Calculated properties

With r2SCAN+rVV10, we obtain for Ti3Ir2NiAl3 (P-62m) a unit cell volume of 131.8 Å³ and a number of formula units Z of 1.
With DFT (PBEsol), we obtain for orthorhombic YAlO3 (yttrium monoaluminate) (#74) a unit cell volume (Z = 4) of 201.9 Å³.
With DFT (PBEsol), we obtain for YCuZnAl2 (I4mm) a unit cell volume of 173.6 Å³ and a number of formula units Z of 2.
With r2SCAN+U+rVV10, we obtain for orthorhombic Co2HfSnO6 (#32) a unit cell volume of 929.6 Å³ and a number of formula units Z of 8.
With BLYP+U, we obtain for cubic MoO3 (molybdic anhydride) (#221) a unit cell volume of 57.11 Å³, a number of atoms in the cell of 4 and a volume per atom of 14.28 Å³.
With BLYP, we obtain for CaAu2Sn7 (I4/mmm) a unit cell volume of 586.7 Å³ and a number of atoms in the cell of 20.
Calculations on tetragonal Ga2GeTe (#122) with HSE06+D3 yield a unit cell volume of 409.4 Å³, a number of formula units Z of 4 and a volume per atom of 25.59 Å³.
With r2SCAN meta-GGA, we obtain for ZnTlGaSe2Te2 (C2) a unit cell volume of 417.8 Å³ and a number of formula units Z of 2.
With r2SCAN meta-GGA, we obtain for cubic LiTl (#221) a unit cell volume of 40.92 Å³, a number of formula units Z of 1 and a volume per atom of 20.46 Å³.
Calculations on monoclinic LiAs2O3Cl (#8) with r2SCAN+rVV10 yield a unit cell volume (14 atoms) of 217.4 Å³.
Calculations on tetragonal HfAu (#123) with AM05 yield a unit cell volume of 37.04 Å³ and a number of formula units Z of 1.
Calculations on HgPbSeTe (R3m) with PET-OMat-S (machine-learned potential) yield a unit cell volume (hexagonal axes) of 460.3 Å³ and a number of atoms in the cell of 12.